Computed values

Mg9La2Ca [R-3m] | r2SCAN meta-GGA | convex hull distance ΔE_hull: 54 meV atom⁻¹ | cohesive energy E_c: 2.20 eV per atom | density of states at the Fermi energy: 0.74 per eV per atom | band value of the electronic specific heat coefficient: 21.0 mJ/(mol K²) | crystallographic density D_x: 2.70 g/cm³
In2IrO6 [Pnnm] | r2SCAN meta-GGA | entropy of lattice vibrations at 50 K: 16.2 J/(mol K) | entropy of lattice vibrations at 100 K: 51.3 J/(mol K) | entropy of lattice vibrations at 200 K: 124.2 J/(mol K) | entropy of lattice vibrations at 298 K: 185.4 J/(mol K) | entropy of lattice vibrations at 600 K: 320.4 J/(mol K) | entropy of lattice vibrations at 1000 K: 429.3 J/(mol K)
Dy3NiGaS7 [P63] | r2SCAN meta-GGA | isochoric molar heat capacity at 50 K: 74 J/(mol K) | isochoric molar heat capacity at 100 K: 166 J/(mol K) | isochoric molar heat capacity at 200 K: 248 J/(mol K) | isochoric molar heat capacity at 298 K: 274 J/(mol K) | isochoric molar heat capacity at 600 K: 293 J/(mol K) | isochoric molar heat capacity at 1000 K: 296 J/(mol K)
La2Al2GeS8 [Cmc21] | r2SCAN meta-GGA | isochoric molar heat capacity at 50 K: 74 J/(mol K) | isochoric molar heat capacity at 100 K: 162 J/(mol K) | isochoric molar heat capacity at 200 K: 251 J/(mol K) | isochoric molar heat capacity at 298 K: 286 J/(mol K) | isochoric molar heat capacity at 600 K: 313 J/(mol K) | isochoric molar heat capacity at 1000 K: 320 J/(mol K)
AlMo4S8 [I-4m2], (001) face, t_film = 9.7 Å | PBEsol+DMFT | Sommerfeld coefficient γ: 27.74 mJ/(mol K²)
Pd2B [Pnnm] | r2SCAN meta-GGA | isochoric molar heat capacity at 50 K: 19.2 J/(mol K) | isochoric molar heat capacity at 100 K: 38.1 J/(mol K) | isochoric molar heat capacity at 200 K: 54.6 J/(mol K) | isochoric molar heat capacity at 298 K: 63.0 J/(mol K) | isochoric molar heat capacity at 600 K: 71.4 J/(mol K) | isochoric molar heat capacity at 1000 K: 73.5 J/(mol K)
PtIr2Ni [Pmm2] | r2SCAN meta-GGA | convex hull distance ΔE_hull: 72 meV atom⁻¹ | cohesive energy E_c: 6.14 eV per atom | density of states at the Fermi energy: 1.16 per eV per atom | band value of the electronic specific heat coefficient: 10.92 mJ/(mol K²) | crystallographic density D_x: 19.38 g/cm³ | DFT+SOC formation energy: 0.002 eV per atom
AgMg2 [I4/mmm] | r2SCAN meta-GGA | convex hull distance ΔE_hull: 11 meV atom⁻¹ | cohesive energy E_c: 2.25 eV per atom | density of states at the Fermi energy: 0.25 per eV per atom | band value of the electronic specific heat coefficient: 1.80 mJ/(mol K²) | crystallographic density D_x: 4.48 g/cm³
AuCu4Ti [F-43m] | r2SCAN meta-GGA | convex hull distance ΔE_hull: 5 meV atom⁻¹ | cohesive energy E_c: 4.10 eV per atom | density of states at the Fermi energy: 0.78 per eV per atom | band value of the electronic specific heat coefficient: 10.98 mJ/(mol K²) | crystallographic density D_x: 10.58 g/cm³ | DFT+SOC formation energy: -0.166 eV per atom
BaMgPt [Pnma] | r2SCAN meta-GGA | convex hull distance ΔE_hull: 29 meV atom⁻¹ | cohesive energy E_c: 3.87 eV per atom | density of states at the Fermi energy: 0.33 per eV per atom | band value of the electronic specific heat coefficient: 2.34 mJ/(mol K²) | crystallographic density D_x: 7.37 g/cm³ | DFT+SOC formation energy: -0.687 eV per atom
Si0.58Al0.33Sr0.09Ox glass | r2SCAN+rVV10 (remark: a learned potential made the glass) | phonon entropy at 300 K: 1.79 k_B per atom | zero-point energy: 97.0 meV atom⁻¹
PtNi2 [Pm] | r2SCAN meta-GGA | convex hull distance ΔE_hull: 25 meV atom⁻¹ | cohesive energy E_c: 5.07 eV per atom | density of states at the Fermi energy: 1.11 per eV per atom | band value of the electronic specific heat coefficient: 7.83 mJ/(mol K²) | crystallographic density D_x: 14.04 g/cm³ | DFT+SOC formation energy: -0.075 eV per atom
W4MoC4 [I4/m], on the lattice of Ta4MoC4 | PBEsol+DMFT | Sommerfeld coefficient γ: 11.178 mJ/(mol K²)
CsSrN9 [C2/c] | r2SCAN meta-GGA | entropy of lattice vibrations at 50 K: 37 J/(mol K) | entropy of lattice vibrations at 100 K: 103 J/(mol K) | entropy of lattice vibrations at 200 K: 206 J/(mol K) | entropy of lattice vibrations at 298 K: 277 J/(mol K) | entropy of lattice vibrations at 600 K: 425 J/(mol K) | entropy of lattice vibrations at 1000 K: 547 J/(mol K)
Al2Fe2CaB [P4/mmm] | r2SCAN meta-GGA | convex hull distance ΔE_hull: 126 meV atom⁻¹ | cohesive energy E_c: 4.31 eV per atom | density of states at the Fermi energy: 0.45 per eV per atom | band value of the electronic specific heat coefficient: 6.30 mJ/(mol K²) | crystallographic density D_x: 3.97 g/cm³
BaSr2Ca10 [Fmmm] | r2SCAN meta-GGA | convex hull distance ΔE_hull: 90 meV atom⁻¹ | cohesive energy E_c: 1.95 eV per atom | density of states at the Fermi energy: 0.95 per eV per atom | band value of the electronic specific heat coefficient: 29.2 mJ/(mol K²) | crystallographic density D_x: 1.84 g/cm³